Task: estimate the optB88-vdW result for ZrAl8B18 (zirconium aluminum boride) [C2/c, No. 15] (intermediate defect pair) (remark: doubtful: it includes the strain energy of another functional's geometry).
Answer: pair interaction energy (negative = attractive) 0.167 eV

Task: estimate the rMS-RPBEl result for In3Si3PTe8 [C2/m, No. 12] (long dopant–dopant distance) (remark: doubtful: it includes the strain energy of another functional's geometry).
Answer: pair interaction energy (negative = attractive) -0.111 eV

Q: What does DFT (LDA) give for the Ag-Pd-Zn-Al compound Ag8PdZnAl2 [P4mm, No. 99] (intermediate defect pair) (remark: doubtful: it includes the strain energy of another functional's geometry)?
A: The pair interaction energy (negative = attractive) is -0.134 eV.